Q: What does CHGNet 0.3.0 (machine-learned potential) give for MnP-type FeP (Pnma)?
A: The cell volume is 90.82 Å³, the number of formula units Z is 4 and the volume per atom is 11.35 Å³.